| Formula | Symmetry | Theory | C* | L* colour parameter | CIELAB red–green component | CIELAB b* | Smallest principal plasma frequency ħω_p [eV] | Principal plasma energy ratio ħω_p,mid/ħω_p,max |
|---|---|---|---|---|---|---|---|---|
| Ti5Ir | Cmmm | r2SCAN+D4 | 6 | 78 | 2 | 5 | 2.60 | 0.85 |